Simulation summary

Rb6Ba3P4S16 (space group I-4c2) by an estimate of Eu²⁺'s light (r2SCAN+U ΔSCF and a learned potential's force constants, scaled to measurement) → estimated energy of Eu²⁺'s 5d-4f emission 2.22 eV
CsBa2Br3Cl2 (space group P21/c, no. 14) by an estimate of Eu²⁺'s light (r2SCAN+U ΔSCF and a learned potential's force constants, scaled to measurement) → estimated energy of Eu²⁺'s 5d-4f emission 2.90 eV